Calculated properties

Task: estimate the GGA-PBE result for FeNiAl12 (Amm2).
Answer: cell volume V 426.2 Å³ and number of atoms in the cell 28

Q: What does vdW-DF2 give for chalcopyrite AgAlSe2 (I-42d)?
A: The unit cell volume (16 atoms) is 436.5 Å³ and the volume per atom is 27.28 Å³.